Calculated properties

With r2SCAN meta-GGA, we obtain for Ga substituting for Ge or Si at the Si0.5Ge0.5/Si(110) heterointerface (1.19 × 10¹⁴ atoms per square centimeter) (remark: the alloy is an ordered stand-in) a dopant segregation energy (interface minus Si bulk) of -0.25 eV, a segregation energy from bulk Si0.5Ge0.5 of 0.04 eV and a partitioning energy (bulk Si0.5Ge0.5 minus bulk Si) of -0.29 eV.
Calculations on tetragonal Na3RuH7 (space group P42/mnm) with r2SCAN meta-GGA (remark: without LO-TO splitting) yield a top zone-centre optical mode of 2084 1/cm.
Calculations on monoclinic SrCa3V4O12 (space group Pm) with r2SCAN+U yield an electric field gradient (EFG) Vzz at strontium nuclei of -3.09 ×10²¹ V/m², an EFG asymmetry parameter η at the Sr site of 0.59, an absolute value of eQV_zz/h at the strontium nucleus of 22.8 MHz and a Sr NQR frequency ν_NQR (highest line) of 3.69 MHz.
Calculations on orthorhombic Zn4SSe3 (space group Pmmm) with DFT (PBEsol) yield an E_form of -0.44 eV/atom.
With HSE06 hybrid DFT, we obtain for YGG (Y3Ga5O12) a calculated VBM–CBM gap of 5.35 eV. When it is measured, the band gap is 6.6 eV (garnet, 298 K).
Calculations on trigonal Ca7LaN3 (space group P3m1) with r2SCAN+rVV10 yield a formation energy relative to the convex hull of 41 meV per atom, an E_coh per atom of 3.86 eV/atom and a mass per unit volume of 2.62 g/cm^3.
Calculations on orthorhombic ZrTa3Ru4 (space group Pmmm) with r2SCAN meta-GGA yield a zirconium 4d density of states at the Fermi energy per eV per zirconium atom of 0.59, a tantalum 5d density of states at the Fermi energy per eV per tantalum atom of 0.78 and a ruthenium 4d density of states at the Fermi energy per eV per ruthenium atom of 0.65.
With r2SCAN meta-GGA, we obtain for orthorhombic TiV2Pd (space group Ama2) a second-order elastic constant C11 of 303 GPa, a second-order elastic constant C12 of 91.3 GPa, a second-order elastic constant C13 of 87.6 GPa, a second-order elastic constant C22 of 234 GPa, a second-order elastic constant C23 of 104 GPa and a second-order elastic constant C33 of 231 GPa.
Calculations on rhombohedral Ba3(AsO4)2 (space group R-3m) with r2SCAN meta-GGA yield an electric field gradient (EFG) Vzz at arsenic nuclei of -1.61 ×10²¹ V/m², an EFG asymmetry parameter η at the As site of 0.00, an absolute value of eQV_zz/h at the arsenic nucleus of 12.1 MHz and an As NQR frequency ν_NQR (highest line) of 6.07 MHz.
With r2SCAN meta-GGA, we obtain for monoclinic Ba3Au4Ge2 (space group C2/m) a G-modulus of 19.8 GPa, an E of 52.9 GPa, a Poisson ratio (ν) of 0.34, a mass per unit volume of 8.74 g/cm^3, a bulk modulus B of 51.5 GPa and a universal anisotropic index of 0.47.
With HSE06 hybrid DFT, we obtain for HoCuGe (space group P63/mmc) a Seebeck coefficient S (undoped, DOS scattering, 300 K) of 14 μV/K, a Seebeck coefficient S (undoped, DOS scattering, 600 K) of 23 μV/K and a Seebeck coefficient S (undoped, DOS scattering, 900 K) of 29 μV/K.
With r2SCAN meta-GGA, we obtain for rhombohedral Ca2Pd3Ge (space group R-3m) a critical temperature Tc (Coulomb pseudopotential μ* = 0.10) of 0.00 K and a critical temperature Tc (Coulomb pseudopotential μ* = 0.16) of 0.00 K.
Calculations on tetragonal Rh4AsP (space group P4/mmm) with r2SCAN meta-GGA yield a second-order elastic constant C11 of 333 GPa, a second-order elastic constant C12 of 224 GPa, a second-order elastic constant C13 of 124 GPa, a second-order elastic constant C33 of 427 GPa, a second-order elastic constant C44 of 51.1 GPa and a second-order elastic constant C66 of 160 GPa.
Calculations on tetragonal MgPdAs (space group P4/nmm) with r2SCAN meta-GGA yield an average Mg Bader charge of 1.62 e, an average Pd Bader charge of -0.59 e and an average As Bader charge of -1.03 e.
Calculations on fcc Ag (110) grown on orthorhombic PbBi2S4 (100) with r2SCAN+rVV10 yield a minimum distance across the interface d_min of 2.42 Å and an interface dipole Δ of -0.195 eV.
Calculations on tetragonal CoNi2 (space group I41/amd) with PET-OMat-S (machine-learned potential) yield a C44 of 134.7 GPa, a Voigt-Reuss-Hill Poisson ratio ν_VRH of 0.282, an aggregate compressional wave velocity VP of 5.914 km s⁻¹, a vt (polycrystal) of 3.258 km s⁻¹ and a Debye temperature derived from elastic moduli of 489.0 K.
Calculations on monoclinic NiTi2Te4 (space group C2/m) with r2SCAN meta-GGA yield a closest Ni–Te contact distance of 2.69 Å and a closest Ti–Te contact distance of 2.74 Å.
Calculations on Sc2AlInO6 (space group P21/c) with r2SCAN meta-GGA (remark: without LO-TO splitting) yield a top zone-centre optical mode of 703 1/cm.
Calculations on hexagonal VP (10-10) grown on tetragonal Ca2ZnN2 (110) with r2SCAN+rVV10 (remark: this method failed a lab check: work of separation) yield an ideal work of separation of 1.15 J m⁻².
Calculations on cubic Xe (space group Fm-3m) with r2SCAN+D3(BJ) yield a conduction-band effective mass of 0.40 m_e.
With DFT (PBEsol), we obtain for monoclinic Ga3AlN2As2 (space group Pm) an E_form of -0.33 eV/atom.
With r2SCAN meta-GGA, we obtain for cubic Y3Cu3Sb4 (space group I-43d) an averaged Y self-IFC of 90 N/m, an averaged Cu self-IFC of 96 N/m and an averaged Sb self-IFC of 121 N/m.
Calculations on tetragonal Cs2PdH2 (space group I4/mmm) with r2SCAN+rVV10 shifted to the HSE06 gap yield a calculated onset energy in excess of the band gap Eg of 0.05 eV, an absorption threshold for vertical transitions at α = 10 μm⁻¹ of 2.24 eV, an α_direct at λ = 589 nm of 0.00 per μm and a maximum theoretical PV efficiency for a 0.5-micrometer-thick absorber (direct absorption only) of 19.8 %.
With r2SCAN meta-GGA, we obtain for Mg6Ga5N (space group R-3c) a closest Mg–N contact distance of 2.17 Å and a nearest-neighbour Ga–Ga distance of 2.66 Å.